Computed values

[r2SCAN] rhombohedral NaCrSe2 [R-3m], T = 600 K: phonon frequency below which 50% of the heat is carried = 89 cm^-1, phonon frequency below which 90% of the heat is carried = 152 cm^-1
[r2SCAN+rVV10] monoclinic LaCuTe2 [P2/m], T = 300 K: phonon frequency below which 50% of the heat is carried = 31 cm^-1, phonon frequency below which 90% of the heat is carried = 78 cm^-1
[r2SCAN] monoclinic Ca3HfZr2N6 [C2/m], T = 300 K: phonon frequency below which 50% of the heat is carried = 93 cm^-1, phonon frequency below which 90% of the heat is carried = 311 cm^-1
[r2SCAN] HfP2S6 [P42/m], at 300 K: phonon frequency below which 50% of the heat is carried = 24 cm^-1, phonon frequency below which 90% of the heat is carried = 83 cm^-1
[r2SCAN+rVV10] InGeSe3 [P-31m], at 600 K: phonon frequency below which 50% of the heat is carried = 34 cm^-1, phonon frequency below which 90% of the heat is carried = 75 cm^-1
[r2SCAN] high-pressure clinoenstatite (MgSiO3), T = 600 K: phonon frequency below which 50% of the heat is carried = 115 cm^-1, phonon frequency below which 90% of the heat is carried = 387 cm^-1
[r2SCAN] GaAlP2 [P-4m2], at 600 K: phonon frequency below which 50% of the heat is carried = 65 cm^-1, phonon frequency below which 90% of the heat is carried = 169 cm^-1
[r2SCAN+rVV10] monoclinic CrPSeS3 [C2/m], T = 600 K: phonon frequency below which 50% of the heat is carried = 46 cm^-1, phonon frequency below which 90% of the heat is carried = 125 cm^-1
[r2SCAN] TlAs2O6 [P-31m], at 300 K: phonon frequency below which 50% of the heat is carried = 134 cm^-1, phonon frequency below which 90% of the heat is carried = 351 cm^-1
[r2SCAN] orthorhombic Sr2PN3 [Cmce], T = 300 K: phonon frequency below which 50% of the heat is carried = 58 cm^-1, phonon frequency below which 90% of the heat is carried = 226 cm^-1
[r2SCAN] cubic Ho2O3 [Ia-3], T = 300 K: phonon frequency below which 50% of the heat is carried = 47 cm^-1, phonon frequency below which 90% of the heat is carried = 115 cm^-1
[r2SCAN] double perovskite Sr2GdRuO6, T = 600 K: phonon frequency below which 50% of the heat is carried = 58 cm^-1, phonon frequency below which 90% of the heat is carried = 173 cm^-1
[r2SCAN] tetragonal NbSiO4 [I41/amd], T = 300 K: phonon frequency below which 50% of the heat is carried = 109 cm^-1, phonon frequency below which 90% of the heat is carried = 252 cm^-1
[r2SCAN+U] orthorhombic BiMn2O2(PO4) [Pnma], T = 300 K: phonon frequency below which 50% of the heat is carried = 48 cm^-1, phonon frequency below which 90% of the heat is carried = 365 cm^-1
[r2SCAN+rVV10] rhombohedral PbBi2Po2S2 [R-3m], T = 300 K: phonon frequency below which 50% of the heat is carried = 22 cm^-1, phonon frequency below which 90% of the heat is carried = 92 cm^-1
[r2SCAN] orthorhombic MgAl2S4 [Pnma], T = 600 K: phonon frequency below which 50% of the heat is carried = 73 cm^-1, phonon frequency below which 90% of the heat is carried = 203 cm^-1